First-principles data

Compound & Space group & Functional & Result \\
\hline
LaRh$_{2}$Si$_{2}$N & I4/mmm, tetragonal & PBEsol & unit-cell volume (12 atoms) 187.3 Å³ \\
VNi & P4/mmm & MEAM (force field) & unit cell volume 24.75 Å³; number of formula units Z 1 \\
rock-salt KH & - & HSE06+D3 & unit cell volume 167.5 Å³; number of atoms in the cell 8 \\
Rb2MgIBr3 & Immm & r2SCAN+rVV10 & unit cell volume (14 atoms) 512.0 Å³ \\
Hg2Mg2S3Te & Cm & PET-OMAD-S (machine-learned potential) & unit cell volume 418.3 Å³; number of atoms in the cell 16 \\
ScMnRh$_{2}$ & P4/mmm, tetragonal & r2SCAN & unit cell volume 60.68 Å³; number of formula units Z 1; volume per atom 15.17 Å³ \\
CaLa$_{2}$YBi$_{4}$ & P2/m, monoclinic & r2SCAN+rVV10 & volume of the unit cell 274.9 Å³; number of formula units Z 1; volume per atom 34.36 Å³ \\
NaSrSb & P6$_{3}$/mmc, hexagonal & LDA & unit-cell volume 179.7 Å³; number of atoms in the cell 6 \\
LaAgSi & Immm, orthorhombic & r2SCAN & unit cell volume 283.7 Å³; number of atoms in the cell 12 \\
NaLiB$_{2}$O$_{4}$ & Pc, monoclinic & PBEsol & volume of the conventional unit cell 166.2 Å³; number of atoms in the cell 16; volume per atom 10.39 Å³ \\
Ba5ZrN4F2 & Amm2 & r2SCAN & unit-cell volume (24 atoms) 531.6 Å³; volume per atom 22.15 Å³ \\
Ir2Pt & I4/mmm & PET-OMAD-S (machine-learned potential) & volume of the conventional unit cell 86.27 Å³; number of formula units Z 2; volume per atom 14.38 Å³ \\